r²SCAN predicts that monoclinic AgK2F4 (remark: without LO-TO splitting) has an ω_max(Γ) of 438 cm^-1. r²SCAN+rVV10 gives NbGa3(101) (I4/mmm) deposited on MoTe2(001) (P21/m) a work of separation of 1.02 J m-2, a minimum interfacial distance of 2.67 Å and a contact potential difference of -0.20 eV.